Computed values

With DFT-PBEsol, we obtain for Pd3NiGe4 (Pm) a unit cell volume of 121.5 Å³ and a number of atoms in the cell of 8.

Calculations on trigonal S1 Se3 Sn1 Ta1 (P3m1, #156) with optB88-vdW yield a unit cell volume of 143.0 Å³ and a number of atoms in the cell of 6.

Calculations on rhombohedral ordered Cd0.8Zn0.2S0.4Te0.6 (R3m, #160) with DFT-r2SCAN yield a unit cell volume (hexagonal axes) of 892.6 Å³ and a number of atoms in the cell of 30.

Calculations on CuPt-type In0.5Ga0.5P with MACE-MPA-0 (machine-learned potential) yield a unit cell volume (hexagonal axes) of 286.6 Å³, a number of atoms in the cell of 12 and a volume per atom of 23.88 Å³.

Calculations on orthorhombic intermetallic FeOsAl4 (Pmc2_1, #26) with DFT-r2SCAN yield a unit cell volume of 163.2 Å³, a number of atoms in the cell of 12 and a volume per atom of 13.60 Å³.

With PET-MAD-S 1.6 (machine-learned potential), we obtain for monoclinic Ge2 Pd1 Pt7 Si4 Sn2 Zr8 (Cm, #8) a unit cell volume (48 atoms) of 949.5 Å³.

With DFT-r2SCAN, we obtain for hexagonal intermetallic UIrSn (P-62m, #189) a unit cell volume (9 atoms) of 193.2 Å³ and a volume per atom of 21.47 Å³.

Calculations on monoclinic Al2 Mg3 O8 Si1 (Cm, #8) with DFT-PBEsol yield a unit cell volume (Z = 2) of 279.1 Å³.

With DFT-r2SCAN, we obtain for tetragonal CdCr2Te2 (cadmium chromium telluride) (P-4m2, #115) a unit cell volume (Z = 1) of 140.1 Å³.

With r2SCAN+rVV10, we obtain for monoclinic Mg1 N1 P1 S2 (P2_1/c, #14) a unit cell volume of 369.4 Å³, a number of atoms in the cell of 20 and a volume per atom of 18.47 Å³.

Calculations on monoclinic Bi16 Ge1 O40 Zr7 (Cm, #8) with r2SCANh yield a unit cell volume of 1690 Å³ and a number of atoms in the cell of 128.

With MACE-MPA-0 (machine-learned potential), we obtain for SnSiO4 (C2221) a unit cell volume (24 atoms) of 430.3 Å³.

Calculations on trigonal In2AlAs3 (indium aluminum arsenide) (P3m1, #156) with DFT-PBEsol yield a unit cell volume (Z = 1) of 158.3 Å³.

Calculations on ZrRh (Pnma) with PET-OMat-S (machine-learned potential) yield a unit cell volume (8 atoms) of 146.7 Å³.

Calculations on Bi2ZnO4 (P42/mbc) with r2SCAN+rVV10 yield a unit cell volume of 442.4 Å³, a number of formula units Z of 4 and a volume per atom of 15.80 Å³.

With DFT-PBEsol, we obtain for monoclinic intermetallic Co3Ni8 (C2/m, #12) a unit cell volume of 228.4 Å³ and a number of atoms in the cell of 22.